DFT results

| Crystal | Space group | Functional | DOS effective mass md* of the conduction band [m0] | Conduction band effective density of states Nc at room temperature [per cm³] | Energy difference from the first conduction band to the next with the same spin [eV] | Separation between the spin-up and spin-down conduction band minima [eV] | Hole density-of-states effective mass [m0] | 300 K effective density of valence-band states NV [per cm³] |
|---|---|---|---|---|---|---|---|---|
| Cs2NaCrF6 | R-3m | r2SCAN+U | 10 | 8.5e+20 | 0.03 | 0.86 | 27 | 3.4e+21 |